Calculated properties

compound & symmetry & theory & result \\
\hline
tetragonal bismuth oxyiodide & P4/nmm & r2SCAN0 & unit cell volume (6 atoms) 151.6 Å³ \\
Al4CuRu & R-3m & DFT (PBEsol) & unit cell volume (hexagonal axes, 18 atoms) 293.1 Å³ \\
CdAuNa14 & P4/mmm & r2SCAN+rVV10 & unit cell volume 503.7 Å³; number of atoms in the cell 16 \\
AlZn3Rh4 & I4/mmm & DFT (PBEsol) & unit cell volume (16 atoms) 209.8 Å³ \\
MgCs3Cl5 & I4/mcm & DFT (PBE) & unit cell volume (36 atoms) 1346 Å³; volume per atom 37.38 Å³ \\
Al8Mn4Sc & I4/mmm & DFT (r2SCAN) & unit cell volume 389.5 Å³; number of formula units Z 2 \\
Cu2SnSe2S & Cc & DFT (r2SCAN) & unit cell volume 531.1 Å³; number of atoms in the cell 24 \\
Cs2FCl & P4/mbm & rSCAN & unit cell volume (8 atoms) 256.2 Å³; volume per atom 32.03 Å³ \\
MoTa2 & P-3m1 & DFT (r2SCAN) & unit cell volume 102.5 Å³; number of atoms in the cell 6 \\
AgNiO2 & C2/m & DFT (r2SCAN) & unit cell volume (16 atoms) 181.9 Å³ \\
W3Ti2 & Fmmm & PBE+D3(BJ) & unit cell volume 313.2 Å³; number of formula units Z 4 \\
LiYRhSb & F-43m & DFT (PBEsol) & unit cell volume 283.0 Å³; number of atoms in the cell 16 \\